[G0W0@r2SCAN] ordered ZnTe0.25S0.75 (P-43m): calculated Eg (G0W0) = 2.64 eV
[G0W0@r2SCAN] La2Bi4O9 (C2): calculated Eg (G0W0) = 2.66 eV
[G0W0@r2SCAN] Ba2SiTe4 (P2_1/m): calculated Eg (G0W0) = 2.34 eV
[G0W0@r2SCAN] YPS4 (yttrium thiophosphate) (P-1): calculated Eg (G0W0) = 3.60 eV